Crystal  Space group  Functional  Remark  p-type Fermi-level pinning energy relative to the valence band maximum [eV]  n-type pinning energy below the conduction band minimum [eV]
AlN  Fm-3m  r²SCAN with HSE06 band edges  -  0.38  2.28
beta-tin tetraborate  -  r²SCAN with HSE06 band edges  -  0.67  2.27
WOF4  I4  r²SCAN+rVV10 with HSE06 band edges  only lower bounds  2.78  -0.44
barium sulfate (BaSO4)  #62  r²SCAN with HSE06 band edges  only lower bounds  1.15  2.13